When ZnFe2GeN4 (R-3m) is calculated with r2SCAN, the calculated density is 6.15 g/cm³, the decomposition energy (negative if stable) is 301 meV atom⁻¹ and the E_coh is 4.17 eV atom⁻¹. We ran r2SCAN on KBaCoH6 (F-43m) and found that its Vzz(K) is 0.00 ×10²¹ V/m², its Vzz(Ba) is 0.00 ×10²¹ V/m², its Vzz(Co) is 0.00 ×10²¹ V/m², its Vzz(H) is 0.98 ×10²¹ V/m², its EFG asymmetry parameter η at the H site is 0.14 and its modulus of the hydrogen nuclear quadrupole coupling e²Qq/h is 0.068 MHz. When RbInGa2Br8 (P-3) is calculated with HSE06, the computed direct gap Eg^dir is 3.60 eV and the computed fundamental gap including spin–orbit effects is 3.58 eV. When Pb3Mn5V2O16 (P-3m1) is calculated with HSE06, the largest sphere-integrated Mn moment magnitude is 4.12 Bohr magnetons. When Ba4TiIrO8 (Cmmm) is calculated with r2SCAN, the Bader partial charge averaged over Ba sites is 1.55 e, the Bader partial charge averaged over Ti sites is 2.28 e, the Bader partial charge averaged over Ir sites is 1.72 e and the Bader partial charge averaged over O sites is -1.27 e. We ran r2SCAN with HSE06 band edges on antisite P on the B sublattice in cubic boron phosphide (in the growth environment that most promotes this defect) (remark: further charges may be stable) and found that its formation energy (charge +2, Fermi level at VBM) is 0.48 eV, its formation energy (charge +1, Fermi level at VBM) is 1.58 eV and its formation energy (charge 0, Fermi level at VBM) is 3.46 eV. We ran r2SCAN+rVV10 on LiBaLaSe3 (Cmcm) and found that its mean Bader basin volume V_Bader of Li is 3.6 Å3, its mean Bader basin volume V_Bader of Ba is 28.2 Å3, its mean Bader basin volume V_Bader of La is 21.8 Å3 and its mean Bader basin volume V_Bader of Se is 39.1 Å3. We ran r2SCAN on a neutral Os vacancy in OsSbSe (P21/c) (Os-rich conditions) and found that its unrelaxed defect formation energy is 2.61 eV and its net magnetic moment change Δμ is 0.0 Bohr magnetons. When La2CaAl (P4/mmm) is calculated with r2SCAN (remark: doubtful: two programs disagree under PBEsol), the direction-averaged ωp is 2.658 eV and the free-carrier plasma energy in the c direction is 2.519 eV. We ran r2SCAN on Ca2SnGe2 (P4/mbm) and found that its stiffness matrix element C11 is 78.0 GPa, its stiffness matrix element C12 is 46.5 GPa, its stiffness matrix element C13 is 22.7 GPa, its stiffness matrix element C33 is 106 GPa, its stiffness matrix element C44 is 35.1 GPa and its stiffness matrix element C66 is 22.8 GPa. We ran TM on HfTi2SiC4 (P3m1) (+1.6% biaxial strain in the (0001) plane) and found that its E_strained − E_unstrained is 4.177 meV atom⁻¹ and its mean in-plane stress (negative in compression) is 3.190 GPa. We ran r2SCAN on Na3NiH5 (Cmcm) (remark: without LO-TO splitting) and found that its highest phonon wavenumber at q = 0 (without LO–TO splitting) is 1900 cm^-1. When Hf5ZrN5 (C2/m) is calculated with r2SCAN, the intraband plasma energy at the r2SCAN level is 4.11 eV, the ρ(300 K) for 8 nm × 8 nm wire from r2SCAN is 56.3 micro-ohm cm, the phonon contribution to the resistivity at 77 K (Ziman formula, r2SCAN meta-GGA) is 4.30 micro-ohm cm, the Drude mean free time of electrons at room temperature from the r2SCAN functional is 7.8 fs, the relative temperature coefficient of the electron-phonon resistivity, d(ln ρ)/dT, at room temperature is 0.423 % per K and the ρ_max/ρ_min over crystal directions in r2SCAN is 1.45. When NbCuGe2 (P4/nmm) is calculated with r2SCAN, the ε2^inter(3 eV) is 19 and the ε2^inter(5 eV) is 16. When HfZrLiAg (P4mm) is calculated with HISS, the computed VBM–CBM gap is 0.0 eV. We ran r2SCAN+rVV10 on CoNbTe2 (P21/c) and found that its modulus of the niobium nuclear quadrupole coupling e²Qq/h is 69.3 MHz and its highest Nb NQR frequency is 11.5 MHz. When Ti4CoGa3 (Pmm2) is calculated with r2SCAN, the worst-axis resistivity scaling figure of merit ρ0 × λ is 105 ×10⁻¹⁶ Ω m². We ran HSE06 on ZrPdGe (P63mc) (remark: without LO-TO splitting) and found that its highest phonon wavenumber at q = 0 (without LO–TO splitting) is 233 cm^-1. When a F substitutional on S in MgPSeS2 (C2/m) is calculated with r2SCAN+rVV10 with HSE06 band edges, the zero-phonon line (ZPL) for electron capture at q = 0 is 2.21 eV, the E_rel (e⁻ capture at q = 0) is 0.77 eV, the mean phonon energy of the q → q − 1 electron-capture transition with q = 0 is 40 meV, the Huang–Rhys factor (lower bound) for electron capture in the 0 charge state is 19.5, the classical energy barrier to non-radiative electron capture by the defect in charge state 0 is 0.67 eV and the emission maximum assuming radiative electron capture by a center of charge 0 is 1.44 eV. When SrTeSe2 (Pm) is calculated with r2SCAN+rVV10, the optical dielectric constant (real part, 633 nm) is -0.66 and the imaginary relative permittivity (2nk) at 633 nm is 4.3. When ZrS2 (P21/m) (at 600 K) is calculated with r2SCAN, the κL is 4.6 W/m-K, the lattice contribution to thermal conductivity in the isotopically pure limit is 4.6 W/m-K, the lattice thermal conductivity including grain-boundary scattering (100 nm grains) is 3.3 W/m-K, the lattice component of thermal diffusivity is 2.3 mm²/s, the ρc_v is 1.96 MJ/(m³ K) and the anharmonic phonon linewidth as a percentage of phonon frequency (weighted by heat capacity) is 2.2. When ordered LaTe0.25S0.75 (P63/mmc) is calculated with r2SCAN+rVV10, the ε2^inter(3 eV) is 4.3 and the ε2^inter(5 eV) is 6.0. When In5As3Se3 (Pmm2) is calculated with r2SCAN + SOC, the spin-orbit-induced spin splitting in the valence band is 6 meV, the valence-band spin-splitting constant is 0.27 eV Å and the CB spin splitting is 0.00 meV. We ran r2SCAN on Zr2CSb (P63/mmc) and found that its calculated density is 7.277 g/cm³, its mean NN distance is 2.509 angstrom, its unit cell dimension a is 3.459 angstrom, its unit-cell edge length c is 13.93 angstrom and its average distance from the Zr site to its 3 nearest neighbors is 2.340 angstrom. We ran r2SCAN+U+rVV10 on ordered CrBr0.5Cl1.5 (Pm) and found that its energy above the ground-state hull is 5 meV atom⁻¹ and its calculated density is 3.38 g/cm³. When CdZn2O3 (Cc) is calculated with r2SCAN + SOC (remark: The undoped crystal's own electrons and holes change the coefficient by 10 μV/K or more up to 10¹⁸ per cm³ at 600 K and up to 10¹⁹ at 900 K, and the second set's often at heavier doping and lower temperature too. Those values, of which some even have their sign reversed, hang on the gap, and on giving electrons and holes the same relaxation time. r2SCAN usually makes a gap too narrow. HSE06 gives these bands a gap of 1.72 eV), the Seebeck coefficient S of the undoped material at room temperature along the principal axis of lowest conductivity is -826 uV/K, the Seebeck coefficient S of the undoped material at 600 K along the principal axis of lowest conductivity is -373 uV/K and the Seebeck coefficient S of the undoped material at 900 K along the principal axis of lowest conductivity is -238 uV/K. When HfRh6Al5 (Cmmm) is calculated with r2SCAN, the average imaginary part of the interband relative permittivity (800–2500 nm) is 26. When VNi2 (I4/mmm) is calculated with PBEsol+DMFT, the largest lasting magnetic moment of any d shell in the paramagnetic regime is 0.274 Bohr magnetons, the maximum instantaneous local moment of a d shell is 1.893 Bohr magnetons and the effective mass enhancement is 1.393. We ran r2SCAN on SrHo2S4 (Pnma) (remark: without LO-TO splitting) and found that its highest phonon wavenumber at q = 0 (without LO–TO splitting) is 349 cm^-1. We ran PBEsol on a (101) film of Rh5Zn (about 10 Å thick ({331} on the underlying cubic axes), with Ir for the outermost Rh) and found that its work function Φ is 5.0 eV. We ran r2SCAN on CsK2LaV2O8 (P21/m) and found that its shortest V–O bond length is 1.68 angstrom, its shortest La–O bond length is 2.42 angstrom, its shortest K–O bond length is 2.76 angstrom and its shortest Cs–O bond length is 2.81 angstrom. We ran r2SCAN on gamma-eucryptite (LiAlSiO4) and found that its magnetic moment is 0.0 μB per atom.